{"compound": "CsMg3ZnNAs2", "space_group": "Pmm2, No. 25", "method": "PET-OMat-S (machine-learned potential)", "unit cell volume [Å³]": 183.5, "number of atoms in the cell": 8}
{"compound": "Zn2SnSiO6", "space_group": "R3", "method": "PET-MAD-S 1.6 (machine-learned potential)", "volume of the conventional unit cell (hexagonal axes) [Å³]": 294.5, "number of atoms in the cell": 30, "volume per atom [Å³]": 9.815}
{"compound": "As2O2S", "space_group": "C2/c", "method": "r²SCAN", "remark": "doubtful: it relaxed to a cell whose proportions differ from the given one's by over 8%", "conventional cell volume [Å³]": 414.6, "number of atoms in the cell": 20}
{"compound": "Na4RaP2", "space_group": "R-3m, No. 166", "method": "HSE", "volume of the unit cell (hexagonal axes) [Å³]": 549.2, "number of atoms in the cell": 21}
{"compound": "Sc2PCl3", "space_group": "P4/mmm, No. 123", "method": "GGA-PBE", "volume of the unit cell (6 atoms) [Å³]": 136.7, "volume per atom [Å³]": 22.79}
{"compound": "PtAuNiGa", "space_group": "P4/nmm, No. 129", "method": "MACE-MPA-0 (machine-learned potential)", "unit cell volume [Å³]": 117.4, "number of formula units Z": 2, "volume per atom [Å³]": 14.67}
{"compound": "wurtzite MgTe", "method": "LAK", "unit cell volume [Å³]": 138.7, "number of atoms in the cell": 4}
{"compound": "SnZnO2", "space_group": "P4/nmm, No. 129", "method": "rev-vdW-DF2", "volume of the conventional unit cell [Å³]": 136.7, "number of atoms in the cell": 8}
{"compound": "Gd2FeN3", "space_group": "Immm", "method": "r²SCAN", "volume of the conventional unit cell (12 atoms) [Å³]": 156.6, "volume per atom [Å³]": 13.05}
{"compound": "AgInC4P2N2", "space_group": "Cmm2, No. 35", "method": "GGA-PBEsol", "unit cell volume (20 atoms) [Å³]": 595.2}
{"compound": "tetragonal SrSnO3", "space_group": "I4/mcm", "method": "GGA-PBE", "unit cell volume [Å³]": 275.3, "number of atoms in the cell": 20}
{"compound": "Fe2Co3Al", "space_group": "P-3m1, No. 164", "method": "r²SCAN", "volume of the conventional unit cell (6 atoms) [Å³]": 68.34, "volume per atom [Å³]": 11.39}
{"compound": "SnSi5C6", "space_group": "P31m, No. 157", "method": "SevenNet-l3i5 (machine-learned potential)", "conventional cell volume (Z = 1) [Å³]": 134.8}
{"compound": "K9ZrTi8Te18", "space_group": "C2, No. 5", "method": "r²SCAN", "conventional cell volume [Å³]": 2222, "number of atoms in the cell": 72, "volume per atom [Å³]": 30.86}
{"compound": "antifluorite Be2C", "method": "AM05", "unit cell volume (Z = 4) [Å³]": 80.34}
{"compound": "Ca4Ag3PdZn2", "space_group": "C2, No. 5", "method": "HSE", "cell volume V (Z = 2) [Å³]": 478.7}
{"compound": "CsRbLi2Br3Cl", "space_group": "Amm2, No. 38", "method": "GGA-PBEsol", "volume of the unit cell [Å³]": 494.3, "number of formula units Z": 2}
{"compound": "Ag2CdSiSeS3", "space_group": "Cm, No. 8", "method": "HSE", "unit cell volume (Z = 2) [Å³]": 372.6}
{"compound": "ZrTi2Nb", "space_group": "P4/mmm, No. 123", "method": "r²SCAN", "cell volume V (Z = 1) [Å³]": 76.96}
{"compound": "WVSi4", "space_group": "P-1, No. 2", "method": "PET-OMAD-S (machine-learned potential)", "volume of the unit cell [Å³]": 77.74, "number of atoms in the cell": 6, "volume per atom [Å³]": 12.96}
{"compound": "TaSnTe4", "space_group": "P2/m, No. 10", "method": "PBE+D3(BJ)", "unit cell volume (6 atoms) [Å³]": 175.5}
{"compound": "Sc4Se5S", "space_group": "Pm", "method": "vdW-DF2", "conventional cell volume (10 atoms) [Å³]": 259.5}
{"compound": "CuRh2", "space_group": "P-3m1", "method": "vdW-DF2", "cell volume [Å³]": 44.41, "number of atoms in the cell": 3}
{"compound": "Sn2Ge4Te7", "space_group": "R-3m, No. 166", "method": "r2SCAN+rVV10", "conventional cell volume (hexagonal axes) [Å³]": 1126, "number of formula units Z": 3, "volume per atom [Å³]": 28.87}
{"compound": "SnBi2Se2S", "space_group": "Imm2, No. 44", "method": "PET-OMat-S (machine-learned potential)", "conventional cell volume [Å³]": 325.6, "number of atoms in the cell": 12}
{"compound": "HfZr5Se6", "space_group": "P-62m, No. 189", "method": "HSE", "unit cell volume (12 atoms) [Å³]": 267.2}
{"compound": "LaNi2Si2", "space_group": "I4/mmm", "method": "vdW-DF-cx", "conventional cell volume (Z = 2) [Å³]": 160.6}
{"compound": "CdSnBiSb", "space_group": "Cm", "method": "r²SCAN", "volume of the conventional unit cell (Z = 2) [Å³]": 294.8}
{"compound": "Cs12Ba6MnMo11O48", "space_group": "P1, No. 1", "method": "r2SCAN+U", "unit cell volume [Å³]": 1543, "number of atoms in the cell": 78}
{"compound": "Pd3Fe", "space_group": "R-3m, No. 166", "method": "EAM (force field)", "unit cell volume (hexagonal axes) [Å³]": 168.4, "number of atoms in the cell": 12, "volume per atom [Å³]": 14.03}
{"compound": "CdZnTe2", "space_group": "R3m, No. 160", "method": "GGA-PBE", "unit cell volume (hexagonal axes) [Å³]": 390.8, "number of atoms in the cell": 12}
{"compound": "ZrPtS4", "space_group": "C2/m", "method": "PBE+D3(BJ)", "cell volume V [Å³]": 974.3, "number of atoms in the cell": 48, "volume per atom [Å³]": 20.30}